Simulation summary

r²SCAN gives orthorhombic V-W-Cr compound VWCr (No. 63) an energy above hull of 74 meV/atom, a cohesive energy of 5.36 eV/atom, a states at Fermi level of 0.44 per eV per atom, an unenhanced Sommerfeld coefficient of 3.09 mJ/(mol K²), a density of 11.76 g/cm³ and a formation energy with spin-orbit coupling of 0.027 eV/atom.
r²SCAN predicts that cubic Ti₃Ga₂O (titanium gallium oxide) (No. 213) has an energy above hull of 0.0 meV/atom, a cohesive energy of 5.09 eV/atom, a states at Fermi level of 0.22 per eV per atom, an unenhanced Sommerfeld coefficient of 3.18 mJ/(mol K²) and a density of 6.25 g/cm³.
r²SCAN predicts that monoclinic Pt-Cu-Au compound Pt₈Cu₂Au (No. 12) has an energy above hull of 55 meV/atom, a cohesive energy of 5.20 eV/atom, a states at Fermi level of 0.99 per eV per atom, an unenhanced Sommerfeld coefficient of 25.5 mJ/(mol K²), a density of 19.14 g/cm³ and a formation energy with spin-orbit coupling of -0.049 eV/atom.
r²SCAN predicts that ZrSiAs (P4/nmm) has an energy above hull of 64 meV/atom, a cohesive energy of 5.23 eV/atom, a states at Fermi level of 0.30 per eV per atom, an unenhanced Sommerfeld coefficient of 2.10 mJ/(mol K²) and a density of 5.92 g/cm³.